DFT results

FeCo2GaC [P4/mmm] was studied in r2SCAN+rVV10, where its volume of the conventional unit cell equals 52.51 Å³ and its number of atoms in the cell equals 5.
Within BLYP, Sr2LaFeO6 [Fm-3m] (remark: not the ground state) is found to have a volume of the conventional unit cell of 597.9 Å³, a number of formula units Z of 4 and a volume per atom of 14.95 Å³.
Within DFT-PBEsol, YCuAu2 [I4/mmm] is found to have a unit cell volume (Z = 2) of 147.2 Å³.
Within revTPSS, half-Heusler MgPtSb is found to have a unit-cell volume (12 atoms) of 247.5 Å³ and a volume per atom of 20.62 Å³.
Mo2As3 [#12] was studied in DFT-PBEsol, where its unit cell volume (Z = 4) equals 337.8 Å³.
TlRuCrO6 [P312] was studied in DFT-PBEsol (remark: doubtful), where its unit cell volume equals 105.4 Å³, its number of formula units Z equals 1 and its volume per atom equals 11.71 Å³.
ordered Ge0.8125Si0.1875 [#8] was studied in GFN1-xTB (tight binding), where its volume of the conventional unit cell equals 763.6 Å³ and its number of atoms in the cell equals 32.
Within DFT-r2SCAN, Ca2CuZn2P3 [#194] is found to have a unit-cell volume of 299.5 Å³ and a number of formula units Z of 2.
ZnGeN2 [#156] was studied in SevenNet-l3i5 (machine-learned potential), where its unit cell volume equals 47.89 Å³, its number of formula units Z equals 1 and its volume per atom equals 11.97 Å³.
Within PET-OMat-S (machine-learned potential), CrZnO2 [#166] is found to have a unit cell volume (hexagonal axes, 12 atoms) of 146.6 Å³.
Within PBE+D3(BJ), rock-salt MgO is found to have a volume of the unit cell (8 atoms) of 74.05 Å³ and a volume per atom of 9.256 Å³.
Within DFT-PBEsol, MnGaSe2I [P2/m] (remark: not the ground state) is found to have a cell volume V (Z = 1) of 127.7 Å³.
AgPAsI [Pmm2] was studied in PET-OMAD-S (machine-learned potential) (remark: doubtful: it relaxed to a cell whose proportions differ from the given one's by over 8%), where its volume of the unit cell (Z = 1) equals 92.57 Å³ and its volume per atom equals 23.14 Å³.
Pd2Al [#62] was studied in rVV10, where its volume of the unit cell equals 180.2 Å³ and its number of formula units Z equals 4.
Within DFT-r2SCAN, Ra2Pd2Hg [#71] is found to have a cell volume V of 295.8 Å³ and a number of formula units Z of 2.
In2AlAs3 [Cm] was studied in rev-vdW-DF2, where its unit cell volume equals 271.2 Å³ and its number of formula units Z equals 2.
Within DFT-PBEsol, AgLiTaNbO6 [R3] is found to have a unit cell volume (hexagonal axes) of 363.9 Å³ and a number of formula units Z of 3.
RbTaF6 [#216] was studied in DFT-PBE, where its unit cell volume (Z = 4) equals 755.5 Å³.
PdNiGeSi [#6] was studied in MACE-MPA-0 (machine-learned potential), where its cell volume V (8 atoms) equals 113.4 Å³.
Sr2GaSe4 [P21/c] was studied in r2SCAN+rVV10, where its unit-cell volume equals 1527 Å³ and its number of formula units Z equals 8.
Within r2SCAN+D4, TbBiTe3 [#160] is found to have a unit cell volume (hexagonal axes) of 524.7 Å³ and a number of atoms in the cell of 15.
Within DFT-r2SCAN, W2CoRh [#25] is found to have a unit cell volume of 55.24 Å³ and a number of atoms in the cell of 4.
Within DFT-PBEsol, LaMo2Si2C [#123] is found to have a cell volume of 96.05 Å³ and a number of atoms in the cell of 6.
CoMoTeO6 [#18] was studied in DFT-PBE, where its unit cell volume (18 atoms) equals 252.5 Å³.
Mg2V2O7 [#12] was studied in optB88-vdW, where its conventional cell volume equals 272.8 Å³ and its number of atoms in the cell equals 22.
Ir2Ni [#139] was studied in DFT-r2SCAN, where its conventional cell volume (6 atoms) equals 78.64 Å³ and its volume per atom equals 13.11 Å³.
Within DFT-r2SCAN, TiNb2B4 [Immm] is found to have a volume of the unit cell of 142.8 Å³ and a number of atoms in the cell of 14.
Within DFT-r2SCAN, GeAs2 [Pa-3] is found to have a unit cell volume of 249.6 Å³ and a number of formula units Z of 4.
ZnHgSeTe [P3m1] was studied in DFT-PBEsol, where its unit cell volume (12 atoms) equals 340.0 Å³.
KRbAu2 [Fm-3m] was studied in DFT-r2SCAN, where its unit-cell volume equals 519.8 Å³ and its number of formula units Z equals 4.
Au3InO6 [#148] was studied in DFT-r2SCAN, where its unit cell volume (hexagonal axes) equals 388.5 Å³, its number of atoms in the cell equals 30 and its volume per atom equals 12.95 Å³.
Si-XII was studied in GFN1-xTB (tight binding), where its cell volume (hexagonal axes) equals 477.4 Å³ and its number of atoms in the cell equals 24.